bismuth(III) fluoride (Cmcm) was studied in r2SCAN+rVV10, where its median of the optical transition energies equals 8.454 eV.
Within r2SCAN+rVV10, Na2In2Se3S (C2) is found to have an E_hull of 49 meV atom⁻¹, an E_coh of 3.33 eV atom⁻¹ and a mass per unit volume of 3.98 g/cc.
Within PBEsol, the (310) face of Sc4TiN5 (scandium titanium nitride) (I4/m) is found to have a specific surface energy of 1.38 J/m2.
Se2Si2TiZr (P4mm) was studied in PBEsol+SOC (remark: doubtful: it includes the strain energy of another functional's geometry), where its E_f equals -1.04 eV atom⁻¹.
Within r2SCAN, La2Ni4IrSn3 intermetallic (P-4m2) is found to have a N(EF) with SOC of 0.82 per eV per atom.
Within r2SCAN, AuZnSb2 (Cm) is found to have an E_f of 0.00 eV atom⁻¹.
Ca2Pd9Bi intermetallic (P4/mmm) was studied in r2SCAN, where its worst-axis resistivity scaling figure of merit ρ0 × λ equals 20.5 ×10⁻¹⁶ Ω m².
Within r2SCAN, MgTi4S8 (magnesium titanium sulfide) (R-3m) is found to have a Drude plasma energy ħΩ_p of 2.15 eV, a √⟨v_F²⟩ of 2.89 ×10⁵ m/s, a λ × ρ0 of 32.3 ×10⁻¹⁶ Ω m², a ħω_p,min of 1.95 eV, a maximum plasma energy ħω_p of 2.51 eV and a best-axis ρλ of 24.1 ×10⁻¹⁶ Ω m².
CaZn3Si2 (calcium zinc silicide) (C2/m) was studied in r2SCAN, where its real part of the relative permittivity at 633 nm equals 11 and its Im(ε) at 633 nm equals 25.
Within r2SCAN+SOC, BiTeCl (P3m1) is found to have a spin splitting ΔEVB of 140 meV, a CB spin splitting of 72 meV and a conduction band spin splitting parameter αc of 1.6 eV Å.
CsPo4Rb2Ta (I-42m) was studied in r2SCAN+rVV10 shifted to the HSE06 gap, where its n(E ⊥ c) at 589 nm equals 2.95 and its n (E ∥ c, λ = 589 nm) equals 2.91.
Within r2SCAN+rVV10, ordered Mg0.5Zn0.5S (P-4m2) is found to have a mass per unit volume of 3.06 g/cc, a decomposition energy ΔEd (compound minus competing phases) of 46 meV atom⁻¹ and an E_coh of 3.70 eV atom⁻¹.